DFT results

CuNH<sub>3</sub>Cl (I2<sub>1</sub>3, No. 199) was studied in r2SCAN+rVV10, where its C<sub>11</sub> equals 31.5 GPa, its C<sub>12</sub> equals 21.0 GPa and its C<sub>44</sub> equals 13.1 GPa.
Al<sub>4</sub>Zn<sub>2</sub>Ca (Cmmm, No. 65) was studied in r2SCAN, where its C<sub>11</sub> equals 89.7 GPa, its C<sub>12</sub> equals 64.6 GPa, its C<sub>13</sub> equals 57.5 GPa, its C<sub>22</sub> equals 115 GPa, its C<sub>23</sub> equals 45.5 GPa and its C<sub>33</sub> equals 106 GPa.
Within r2SCAN+rVV10, GaY<sub>3</sub>Se<sub>6</sub> (Cmc2<sub>1</sub>, No. 36) is found to have a C<sub>44</sub> of 20.8 GPa, a C<sub>55</sub> of 24.2 GPa and a C<sub>66</sub> of 22.6 GPa.
Zn<sub>4</sub>Mn<sub>12</sub>CN<sub>3</sub> (P4/mmm, No. 123) was studied in r2SCAN, where its C<sub>11</sub> equals 254 GPa, its C<sub>12</sub> equals 59.3 GPa, its C<sub>13</sub> equals 61.5 GPa, its C<sub>33</sub> equals 261 GPa, its C<sub>44</sub> equals 75.2 GPa and its C<sub>66</sub> equals 75.4 GPa.
PtNi<sub>3</sub>Si<sub>4</sub> (Pmm2, No. 25) was studied in r2SCAN, where its C<sub>44</sub> equals 114 GPa, its C<sub>55</sub> equals 120 GPa and its C<sub>66</sub> equals 115 GPa.
Rh<sub>4</sub>YGe<sub>6</sub> (I-42m, No. 121) was studied in r2SCAN, where its C<sub>11</sub> equals 251 GPa, its C<sub>12</sub> equals 82.9 GPa, its C<sub>13</sub> equals 97.2 GPa, its C<sub>33</sub> equals 269 GPa, its C<sub>44</sub> equals 67.9 GPa and its C<sub>66</sub> equals 34.0 GPa.
Within r2SCAN, NbTiLaO<sub>6</sub> (C2, No. 5) is found to have a C<sub>44</sub> of 72.3 GPa, a C<sub>55</sub> of 72.6 GPa, a C<sub>66</sub> of 36.4 GPa, a C<sub>15</sub> of -32.5 GPa, a C<sub>25</sub> of -20.9 GPa and a C<sub>35</sub> of -46.5 GPa.
Within r2SCAN, Ba2Ni2Au (Immm) is found to have a C<sub>44</sub> of 16.1 GPa, a C<sub>55</sub> of 6.7 GPa and a C<sub>66</sub> of 27.2 GPa.
Within r2SCAN, Ag2Ga2Sn (C2/m) is found to have a C<sub>46</sub> of 1.4 GPa.
CrSc<sub>3</sub>O<sub>6</sub> (R-3, No. 148) was studied in r2SCAN+U, where its C<sub>15</sub> equals 10.3 GPa.
Within r2SCAN, Ru<sub>2</sub>ZnSr<sub>6</sub>O<sub>12</sub> (C2/m, No. 12) is found to have a C<sub>11</sub> of 193 GPa, a C<sub>12</sub> of 76.1 GPa, a C<sub>13</sub> of 86.9 GPa, a C<sub>22</sub> of 193 GPa, a C<sub>23</sub> of 89.5 GPa and a C<sub>33</sub> of 228 GPa.
SnK<sub>4</sub>Se<sub>4</sub> (Pnma, No. 62) was studied in r2SCAN+rVV10, where its C<sub>11</sub> equals 18.6 GPa, its C<sub>12</sub> equals 9.5 GPa, its C<sub>13</sub> equals 14.2 GPa, its C<sub>22</sub> equals 32.3 GPa, its C<sub>23</sub> equals 17.3 GPa and its C<sub>33</sub> equals 32.4 GPa.